With MS0, we obtain for ordered MgS₀.₅Te₀.₅ in #115 a conventional cell volume of 111.2 Å³ and a number of atoms in the cell of 4.